First-principles data

According to MACE-MPA-0 (machine-learned potential), WC-type molybdenum mononitride (P6̄m2) has a unit cell volume (Z = 1) of 19.84 Å³. According to r2SCAN+rVV10, Li₂Al₂SeSCl₄ (P1) has a unit cell volume of 233.1 Å³ and a number of formula units Z of 1. At the r2SCAN meta-GGA level, YScMg2 (P4/mmm) shows a cell volume (Z = 1) of 102.1 Å³. According to r2SCAN+U, K₂MnPdCl₆ (P2₁/c) has a conventional cell volume of 491.6 Å³ and a number of formula units Z of 2. At the r2SCAN+SOC level, NaTlZnS2 (C2/m) shows a cell volume (20 atoms) of 490.0 Å³. According to DFT (PBE), cerium(IV) oxide (CeO₂) (P4₂/mnm) has a conventional cell volume of 96.13 Å³ and a number of formula units Z of 2. At the PET-OMAD-S (machine-learned potential) level, Na₂PbGeCl₆ (R3) shows a unit-cell volume (hexagonal axes) of 808.7 Å³ and a number of atoms in the cell of 30. At the PET-OMAD-S (machine-learned potential) level, hexagonal Mg₂Ni shows a unit-cell volume (18 atoms) of 299.3 Å³. According to r2SCAN+SOC, Pb₃GeSe₄ (P4/mmm) has a volume of the unit cell of 221.8 Å³ and a number of formula units Z of 1. At the r2SCAN+rVV10 level, Cs4Ta2S11 (Pca21) shows a volume of the unit cell (Z = 4) of 2019 Å³ and a volume per atom of 29.69 Å³. At the LDA+U level, Rb₃CrH₆ (I4/mmm) shows a cell volume of 315.7 Å³ and a number of atoms in the cell of 20. At the r2SCAN meta-GGA level, GdSb₂O₄I (P4/mmm) shows a cell volume V (Z = 1) of 141.1 Å³ and a volume per atom of 17.64 Å³. According to r2SCAN+rVV10, In₂HfI₄Cl₂ (C2/m) has a conventional cell volume of 625.1 Å³ and a number of formula units Z of 2. According to r2SCAN meta-GGA, NbZn₃Ga₃ (R3̄m) has a cell volume (hexagonal axes) of 350.9 Å³, a number of atoms in the cell of 21 and a volume per atom of 16.71 Å³. According to HSE06 hybrid DFT, SrAgTaS4 (P21/m) (remark: doubtful: it relaxed to a cell whose proportions differ from the given one's by over 8%) has a cell volume V of 376.6 Å³ and a number of atoms in the cell of 14. At the r2SCAN+D3(BJ) level, caesium hexafluoroosmate(V) (CsOsF₆) (R3̄m) shows a cell volume (hexagonal axes, 24 atoms) of 437.0 Å³. According to rev-vdW-DF2, Zr₂GeAsTe₂ (P4̄m2) has a unit cell volume of 131.9 Å³, a number of formula units Z of 1 and a volume per atom of 21.98 Å³. At the r2SCAN meta-GGA level, Zr2HfGa5 (I4mm) shows a unit cell volume of 284.0 Å³, a number of formula units Z of 2 and a volume per atom of 17.75 Å³. At the optB88-vdW level, Sc₂Sn (P6₃/mmc) shows a conventional cell volume (Z = 2) of 134.1 Å³ and a volume per atom of 22.35 Å³. At the r2SCAN+U+rVV10 level, SrMn₂O₄ (Ama2) shows a volume of the conventional unit cell (Z = 4) of 326.2 Å³. According to DFT (PBEsol), HfZr₅N₆ (P6̄2m) has a unit cell volume of 154.2 Å³ and a number of formula units Z of 1. According to DFT (PBEsol), Ta₂Nb₃Au (Cmmm) has a conventional cell volume (12 atoms) of 208.6 Å³. According to SevenNet-l3i5 (machine-learned potential), LuCoGa5 (P4/mmm) has a unit-cell volume of 119.1 Å³ and a number of formula units Z of 1. At the r2SCAN+U level, MnScTiO₅ (P2₁/m) shows a unit cell volume (32 atoms) of 385.6 Å³ and a volume per atom of 12.05 Å³.